r²SCAN+rVV10 gives Li4RhH5 in I4/m (face: (0 0 1)) an area fraction of {001} facets in the Wulff shape of 1 %. r²SCAN+rVV10 gives Au2Ca2Hg in P4/mbm an area fraction of {001} facets in the Wulff shape of 1 %.